Ga₅P₃Se₃ (Pmm2), H at an interstitial site, at the defect's most favorable μ limit | r2SCAN with HSE06 band edges | formation energy with Fermi level at valence band top (charge +1): 0.34 eV | formation energy with Fermi level at valence band top (charge -1): 2.85 eV